First-principles data

formula  space group  method  result
CsMgBiPo3  P21/m, No. 11  r2SCAN+rVV10  conventional cell volume 502.2 Å³; number of atoms in the cell 12
Cu2CdSiSe4  I-42m, No. 121  r2SCAN+rVV10  conventional cell volume (16 atoms) 353.1 Å³
zirconium telluride (ZrTe2)  P-3m1, No. 164  PET-OMAD-S (machine-learned potential)  conventional cell volume 85.77 Å³; number of formula units Z 1
CsKYb2Bi2  P4mm  r2SCAN+rVV10  conventional cell volume 250.0 Å³; number of atoms in the cell 6; volume per atom 41.67 Å³
stannite CuZn2InSe4  -  r2SCAN+rVV10  conventional cell volume 372.8 Å³; number of atoms in the cell 16
BeAg2GeO4  I-4  PBEsol  conventional cell volume 186.4 Å³; number of atoms in the cell 16
rhodium zinc silicide (Rh2ZnSi)  P4/mmm, No. 123  AM05  conventional cell volume (4 atoms) 51.28 Å³
GeSi3O8  P-4m2, No. 115  PBEsol  conventional cell volume 215.7 Å³; number of formula units Z 1
HfZr2GeO8  C222, No. 21  SevenNet-0 (machine-learned potential)  conventional cell volume (Z = 2) 329.2 Å³
strontium lithium gold oxide (Sr2LiAuO4)  P4/mmm, No. 123  HSE06  conventional cell volume (Z = 1) 111.6 Å³
lithium yttrium scandium telluride (Li2YScTe4)  P2/m, No. 10  r2SCAN  conventional cell volume 220.5 Å³; number of atoms in the cell 8
γ-Si3N4  Fd-3m, No. 227  MS2  conventional cell volume 465.9 Å³; number of atoms in the cell 56; volume per atom 8.319 Å³
LiRhSeS  P3m1, No. 156  r2SCAN  conventional cell volume (4 atoms) 67.72 Å³
scandium cobalt ruthenium boride (ScCo2RuB)  P4/mmm, No. 123  r2SCAN  conventional cell volume (5 atoms) 61.55 Å³
CsCNS  Pnma, No. 62  SevenNet-0 (machine-learned potential)  conventional cell volume (16 atoms) 450.6 Å³; volume per atom 28.16 Å³
tantalum niobium phosphide (TaNbP2)  Imm2, No. 44  PBEsol  conventional cell volume 124.3 Å³; number of formula units Z 2
MgCN2  R-3m  r2SCAN  conventional cell volume (hexagonal axes) 129.6 Å³; number of formula units Z 3; volume per atom 10.80 Å³
Cr2IrSe5  C2/c  r2SCAN+rVV10  conventional cell volume (Z = 4) 592.3 Å³
MgZn3S2Se2  R3m  AM05+U  conventional cell volume (hexagonal axes) 514.2 Å³; number of formula units Z 3; volume per atom 21.42 Å³
GaB3P4  P-43m, No. 215  PBEsol  conventional cell volume (8 atoms) 108.4 Å³
NaGaCl3Br  Cm, No. 8  PET-OMAD-S (machine-learned potential)  conventional cell volume (Z = 4) 731.4 Å³
iron aluminum gallium boride (Fe6AlGa2B6)  C2/m, No. 12  PBEsol  conventional cell volume 268.6 Å³; number of atoms in the cell 30
copper mercury gallium telluride (CuHg2GaTe4)  I-42m, No. 121  HSE06  conventional cell volume 501.4 Å³; number of atoms in the cell 16
manganese tin fluoride (MnSnF6)  P-1, No. 2  HSEsol  conventional cell volume 123.2 Å³; number of formula units Z 1; volume per atom 15.40 Å³
GeO2  Cmmm, No. 65  HSE06  conventional cell volume (Z = 8) 243.4 Å³; volume per atom 10.14 Å³
Ac2HfN2O2  I4/mmm, No. 139  HSE06  conventional cell volume (14 atoms) 228.5 Å³
strontium lanthanum palladium antimonide (SrLaPd2Sb2)  P-3m1, No. 164  vdW-DF3-opt1  conventional cell volume 153.8 Å³; number of atoms in the cell 6; volume per atom 25.64 Å³
silver ruthenium oxide (Ag4RuO5)  P-1, No. 2  r2SCAN  conventional cell volume (Z = 2) 274.8 Å³
Cs2Te  Fm-3m  LDA  conventional cell volume (Z = 4) 635.7 Å³
AuTeI  P21/c  MS2  conventional cell volume 413.4 Å³; number of atoms in the cell 12
Ag-Cu compound Ag9Cu  P4/mmm, No. 123  PBEsol  conventional cell volume (Z = 1) 161.4 Å³
vysotskite (PdS)  P42/m, No. 84  r2SCAN+rVV10  conventional cell volume 274.9 Å³; number of atoms in the cell 16; volume per atom 17.18 Å³